[DFT (r2SCAN)] monoclinic Ti5MnRh6 in P2/m, monoclinic: convex hull distance ΔE_hull = 16 meV per atom, atomisation energy per atom = 5.72 eV atom⁻¹, DOS(EF) = 0.75 per eV per atom, γ_band = 21.1 mJ/(mol K²), mass density = 8.63 g/cm3
[DFT (r2SCAN)] HfNiIrZn in I-4m2: convex hull distance ΔE_hull = 48 meV per atom, atomisation energy per atom = 5.52 eV atom⁻¹, DOS(EF) = 0.29 per eV per atom, γ_band = 2.76 mJ/(mol K²), mass density = 14.06 g/cm3, E_form (SOC) = -0.616 eV atom⁻¹
[DFT (r2SCAN)] V2PdC in R-3m: convex hull distance ΔE_hull = 28 meV per atom, atomisation energy per atom = 5.74 eV atom⁻¹, DOS(EF) = 0.68 per eV per atom, γ_band = 6.44 mJ/(mol K²), mass density = 7.78 g/cm3
[r²SCAN+rVV10] Sr8Au2N in C2/m: convex hull distance ΔE_hull = 71 meV per atom, atomisation energy per atom = 2.98 eV atom⁻¹, DOS(EF) = 0.55 per eV per atom, γ_band = 14.3 mJ/(mol K²), mass density = 4.31 g/cm3, E_form (SOC) = -0.436 eV atom⁻¹
[PBEsol+DMFT] C16 Zr2Ni in I4/mcm, tetragonal, under uniaxial strain of +0.75% in the [110] direction: electronic heat capacity coefficient = 8.262 mJ/(mol K²) [experiment: unstrained Zr2Ni (CuAl2 type, I4/mcm): Sommerfeld coefficient = 14.55 mJ/(mol K²)]
[DFT (r2SCAN)] cubic LuIn3 in Pm-3m, cubic: convex hull distance ΔE_hull = 0.0 meV per atom, atomisation energy per atom = 3.30 eV atom⁻¹, DOS(EF) = 0.48 per eV per atom, γ_band = 4.52 mJ/(mol K²), mass density = 9.09 g/cm3
[r²SCAN+rVV10] Rb7ZrP4 in Pmn21: convex hull distance ΔE_hull = 0.0 meV per atom, atomisation energy per atom = 2.73 eV atom⁻¹, DOS(EF) = 0.79 per eV per atom, γ_band = 22.4 mJ/(mol K²), mass density = 3.27 g/cm3
[PBEsol+DMFT] orthorhombic Zr4V4Al3Ga in Amm2, orthorhombic: electronic heat capacity coefficient = 32.02 mJ/(mol K²)
[DFT (r2SCAN)] cubic Y2Pd6P in Fm-3m, cubic: convex hull distance ΔE_hull = 62 meV per atom, atomisation energy per atom = 4.91 eV atom⁻¹, DOS(EF) = 0.39 per eV per atom, γ_band = 8.19 mJ/(mol K²), mass density = 8.93 g/cm3
[PBEsol+DMFT] hexagonal Ni6AlGaSi4 in P6/mmm, hexagonal: electronic heat capacity coefficient = 8.65 mJ/(mol K²)
[PET-MAD, harmonic, on a structure that the potential relaxed and DFT didn't] monoclinic AgGa4P3Se2 in C2/c, monoclinic: ω_upper/ω_lower of the lowest phonon gap (MLIP, 1 if none) = 1.29, ZPE (MLIP) = 36.5 meV per atom, vibrational entropy at 298 K by a learned potential = 333 J/(mol K)
[DFT (r2SCAN)] orthorhombic Mg2Ag7In2 in Imm2, orthorhombic: convex hull distance ΔE_hull = 57 meV per atom, atomisation energy per atom = 2.64 eV atom⁻¹, DOS(EF) = 0.27 per eV per atom, γ_band = 7.0 mJ/(mol K²), mass density = 8.18 g/cm3
[r²SCAN+U] tetragonal ScSnMoO6 in P4_2nm, tetragonal: vib. entropy (50 K) = 6.3 J/(mol K), vib. entropy (100 K) = 30.6 J/(mol K), vib. entropy (200 K) = 95.4 J/(mol K), vib. entropy (298 K) = 154.8 J/(mol K), vib. entropy (600 K) = 288.0 J/(mol K), vib. entropy (1000 K) = 396.9 J/(mol K)
[r²SCAN+rVV10] α-thorium tetrachloride (ThCl4): Cv (T = 50 K) = 38.0 J/(mol K), Cv (T = 100 K) = 79.5 J/(mol K), Cv (T = 200 K) = 109.5 J/(mol K), Cv (T = 298 K) = 117.5 J/(mol K), Cv (T = 600 K) = 123.0 J/(mol K), Cv (T = 1000 K) = 124.0 J/(mol K) [experiment: heat capacity = 120.3 J/(mol K) (tetragonal, 298 K)]
[PBEsol+DMFT] cubic MgScRhPt in F-43m, cubic: electronic heat capacity coefficient = 5.468 mJ/(mol K²)
[DFT (r2SCAN)] orthorhombic Cs2ThF6 in Immm, orthorhombic: vib. entropy (50 K) = 49.5 J/(mol K), vib. entropy (100 K) = 120.6 J/(mol K), vib. entropy (200 K) = 233.1 J/(mol K), vib. entropy (298 K) = 311.4 J/(mol K), vib. entropy (600 K) = 460.8 J/(mol K), vib. entropy (1000 K) = 574.2 J/(mol K)
[DFT (r2SCAN)] tetragonal Ti3Pd12Zn in P4/mmm, tetragonal: convex hull distance ΔE_hull = 0.0 meV per atom, atomisation energy per atom = 4.65 eV atom⁻¹, DOS(EF) = 0.44 per eV per atom, γ_band = 16.6 mJ/(mol K²), mass density = 10.48 g/cm3
[DFT (r2SCAN)] orthorhombic WMo in Cmmm, orthorhombic: convex hull distance ΔE_hull = 7 meV per atom, atomisation energy per atom = 6.80 eV atom⁻¹, DOS(EF) = 0.46 per eV per atom, γ_band = 2.16 mJ/(mol K²), mass density = 14.72 g/cm3, E_form (SOC) = 0.006 eV atom⁻¹
[DFT (r2SCAN)] tetragonal Y2TiPd3Ga4 in P-4m2, tetragonal: convex hull distance ΔE_hull = 87 meV per atom, atomisation energy per atom = 4.40 eV atom⁻¹, DOS(EF) = 0.62 per eV per atom, γ_band = 14.6 mJ/(mol K²), mass density = 7.36 g/cm3
[DFT (r2SCAN)] tetragonal RuAgSn4 in I4/mcm, tetragonal: convex hull distance ΔE_hull = 56 meV per atom, atomisation energy per atom = 3.74 eV atom⁻¹, DOS(EF) = 0.39 per eV per atom, γ_band = 5.52 mJ/(mol K²), mass density = 8.84 g/cm3, E_form (SOC) = -0.032 eV atom⁻¹
[DFT (r2SCAN)] Pd2Au3Sn8 in P2/m: convex hull distance ΔE_hull = 31 meV per atom, atomisation energy per atom = 3.62 eV atom⁻¹, DOS(EF) = 0.37 per eV per atom, γ_band = 11.4 mJ/(mol K²), mass density = 9.44 g/cm3, E_form (SOC) = -0.201 eV atom⁻¹
[PBEsol+DMFT] Sn2TiTe2Se4 in C2/m, -1% biaxial strain in the (001) plane: electronic heat capacity coefficient = 9.153 mJ/(mol K²)
[DFT (r2SCAN)] cubic Ta2WRu in Fm-3m, cubic: minimum optical phonon frequency ω_min at the Γ point (imaginary modes negative) = 165.9 cm^-1, average linear thermal expansion coefficient at 300 K = 5.070 ×10⁻⁶ K⁻¹, Grüneisen parameter at 300 K = 1.673, isobaric heat capacity at 300 K = 96.04 J/(mol K), absolute entropy at 298.15 K = 130.72 J/(mol K)
[DFT (r2SCAN)] cubic U3Cu3Sn4 in I-43d, cubic: convex hull distance ΔE_hull = 0.0 meV per atom, atomisation energy per atom = 4.36 eV atom⁻¹, DOS(EF) = 0.67 per eV per atom, γ_band = 15.8 mJ/(mol K²), mass density = 10.31 g/cm3, E_form (SOC) = -0.253 eV atom⁻¹ [experiment: Sommerfeld coefficient = 1140 mJ/(mol K²) (Y3Au3Sb4 type, polycrystal, C/T extrapolated to 0 K including low-temperature upturn, antiferromagnetic state)]